Calculated properties

NiTi(PO4)2 (#11), element: Li by derived from the filling of voids (a learned potential's choice of filling) -> capacity on filling it with Li 45 mAh/g